compound; space group; method; Néel temperature TN [K]; T_ord (mean field) [K]; asymptotic Curie temperature [K]; magnon energy bandwidth [meV]; maximum magnon velocity [km s⁻¹]
Cu2BiGdO2S2; P4mm, No. 99; DFT-r2SCAN; 3.2; 8.0; -9.1; 0.60; 0.25